Simulation summary

SnPb3Ge4Si4 (space group Cm) | r2SCAN | unit cell volume: 640.5 Å³ | number of formula units Z: 2
Y4TiN5 (space group #139) | r2SCAN | unit cell volume (20 atoms): 273.0 Å³
Cs3(N3)Te (space group #8) | r2SCAN | unit cell volume (Z = 2): 553.0 Å³
NaIO2F2 (space group Cmcm) | r2SCAN | unit cell volume (Z = 4): 372.7 Å³